First-principles data

With r2SCAN, for the best-conducting or the mean polarisation, we obtain for orthorhombic HfRh2Si [Cmcm] (remark: above a zero of ε1 at 1.22 eV that is too damped to count) a lowest plasmon energy for the most conductive or the average polarisation of 20.45 eV.